DFT results

NaSbW₂O₈ (space group I-4, no. 82) was studied in DFT-PBEsol, where its conventional cell volume (24 atoms) equals 303.7 Å³.
InGa₂BAs₄ (space group Pm, no. 6) was studied in MACE-MPA-0 (machine-learned potential), where its conventional cell volume (Z = 1) equals 181.2 Å³ and its volume per atom equals 22.65 Å³.
LuIr₂ (space group Fd-3m, no. 227) was studied in MS2, where its conventional cell volume (Z = 8) equals 409.2 Å³.
Within DFT-PBEsol, ScB₃N₄ (space group Pm, no. 6) is found to have a conventional cell volume of 64.62 Å³ and a number of atoms in the cell of 8.
Mg₄Sb₂S (space group R3m, no. 160) was studied in DFT-r2SCAN, where its conventional cell volume (hexagonal axes) equals 540.3 Å³ and its number of formula units Z equals 3.
AlGa₃Se₄F₄ (space group P3m1, no. 156) was studied in PBEsol+D3, where its conventional cell volume equals 251.1 Å³ and its number of formula units Z equals 1.
CoRhAl (space group P3m1, no. 156) was studied in PET-OMat-S (machine-learned potential), where its conventional cell volume (6 atoms) equals 80.42 Å³.
Cd4S2SeTe (space group P4mm) was studied in DFT (LDA) (remark: doubtful: it relaxed to a cell whose proportions differ from the given one's by over 8%), where its conventional cell volume equals 176.1 Å³, its number of atoms in the cell equals 8 and its volume per atom equals 22.02 Å³.
Li₂MnCr₃O₈ (space group P6₃mc, no. 186) was studied in DFT-PBE, where its conventional cell volume equals 271.3 Å³ and its number of formula units Z equals 2.
Within DFT-PBE, VOTe (space group Cmmm, no. 65) is found to have a conventional cell volume of 201.3 Å³ and a number of formula units Z of 4.
Pb2ZrSnO6 (space group R3m) was studied in MACE-MPA-0 (machine-learned potential), where its conventional cell volume (hexagonal axes) equals 444.0 Å³ and its number of formula units Z equals 3.
Sr₂Pt₄AuSi₃ (space group P-4m2, no. 115) was studied in DFT-r2SCAN, where its conventional cell volume (Z = 1) equals 191.8 Å³.
Within HSEsol, Ni₄Au (space group R-3m, no. 166) (remark: doubtful: the cell isn't fully relaxed) is found to have a conventional cell volume (hexagonal axes, Z = 3) of 186.3 Å³.
Sb₃N₅ (space group C2/c, no. 15) was studied in vdW-DF2, where its conventional cell volume equals 605.3 Å³ and its number of formula units Z equals 4.
Within DFT-r2SCAN, TmMg3 (space group Pm-3m) is found to have a conventional cell volume of 98.12 Å³ and a number of formula units Z of 1.
Within DFT-r2SCAN, Hf₂Ni₃As₃ (space group Pnma, no. 62) is found to have a conventional cell volume of 483.5 Å³ and a number of formula units Z of 4.
Within PBE+D3(BJ), magnesium germanium nitride (space group P3m1, no. 156) is found to have a conventional cell volume (4 atoms) of 49.07 Å³.
Within DFT-r2SCAN, Ga₆PAs₅ (space group Cm, no. 8) is found to have a conventional cell volume of 535.0 Å³ and a number of formula units Z of 2.
Within revPBE, stishovite (silicon dioxide) (space group P4₂/mnm, no. 136) is found to have a conventional cell volume of 48.79 Å³ and a number of atoms in the cell of 6.
Na₂In₂SiS₆ (space group Cc, no. 9) was studied in DFT-r2SCAN, where its conventional cell volume (44 atoms) equals 1111 Å³.
Within DFT-r2SCAN, Ti₃Mo₂ (space group I4/mmm, no. 139) is found to have a conventional cell volume of 162.0 Å³ and a number of atoms in the cell of 10.
Within MACE-MPA-0+D3(BJ) (machine-learned potential), Sr₂HfZrO₆ (space group P4/mbm, no. 127) is found to have a conventional cell volume of 278.5 Å³ and a number of formula units Z of 2.
Within revPBE, RbAgC2N2 (space group R-3) is found to have a conventional cell volume (hexagonal axes, Z = 9) of 1598 Å³.
Within GFN1-xTB (tight binding), Ti₂CN (space group P4/mmm, no. 123) is found to have a conventional cell volume (Z = 1) of 38.11 Å³.